Y5In4Ga (P4/mmm) was studied in r2SCAN meta-GGA, where its unscreened plasma energy of free electrons equals 3.46 eV, its least unscreened plasma energy over polarisations equals 2.84 eV, its lowest plasmon equals 12.68 eV, its plasmonic quality −ε1/ε2 at 633 nm equals 0.10, its sunlight absorbed by an opaque piece equals 40 % and its daylight through a 10 nm film equals 18 %.

Ni5Ga3 (Pbam) was studied in r2SCAN meta-GGA, where its unscreened plasma energy of free electrons equals 3.35 eV, its least unscreened plasma energy over polarisations equals 3.19 eV, its lowest plasmon equals 17.31 eV, its plasmonic quality −ε1/ε2 at 633 nm equals 0.52, its sunlight absorbed by an opaque piece equals 37 % and its daylight through a 10 nm film equals 30 %.